LDA predicts that β-BeO has a lowest zone-center optical phonon frequency (negative if imaginary) of 179.4 cm⁻¹, a linear CTE α_avg (300 K) of 3.936 ppm/°C, a linear thermal expansion coefficient perpendicular to the c axis at 300 K of 4.411 ppm/°C, a linear expansion coefficient α∥c at 300 K of 2.985 ppm/°C, a mode-averaged Grüneisen parameter at T = 300 K of 0.847 and a heat capacity at 300 K under constant pressure of 25.40 J/(mol K). Measurements on BeO (P63mc) find a linear thermal expansion coefficient of 7.5 10⁻⁶/K (100% pure), a linear thermal expansion coefficient of 8.5 10⁻⁶/K (in the basal plane, 301 to 1022 K) and a heat capacity of 26.26 J/(mol K). Measurements on BeO (bromellite, P63mc) find a Grüneisen parameter of 1.27 (298 K). Measurements on BeO (hexagonal, P63mc) find a linear thermal expansion coefficient of 7.47 10⁻⁶/K (along c). r2SCAN gives IrRuTaMg (space group F-43m) a lowest zone-center optical phonon frequency (negative if imaginary) of 156.2 cm⁻¹, a linear CTE α_avg (300 K) of 6.157 ppm/°C, a mode-averaged Grüneisen parameter at T = 300 K of 1.733, a heat capacity at 300 K under constant pressure of 92.24 J/(mol K) and an absolute entropy at 298.15 K of 116.08 J/(mol K). r2SCAN gives A15 PtNb3 (space group Pm-3n) a lowest zone-center optical phonon frequency (negative if imaginary) of 56.22 cm⁻¹, a linear CTE α_avg (300 K) of 6.413 ppm/°C, a mode-averaged Grüneisen parameter at T = 300 K of 1.769, a heat capacity at 300 K under constant pressure of 99.36 J/(mol K) and an absolute entropy at 298.15 K of 145.12 J/(mol K). PET-OMAD-S (machine-learned potential) gives RuIrW2 (space group Cmmm) a lowest zone-center optical phonon frequency (negative if imaginary) of 70.68 cm⁻¹, a linear CTE α_avg (300 K) of 6.421 ppm/°C, a mode-averaged Grüneisen parameter at T = 300 K of 2.279, a heat capacity at 300 K under constant pressure of 96.88 J/(mol K) and an absolute entropy at 298.15 K of 142.96 J/(mol K).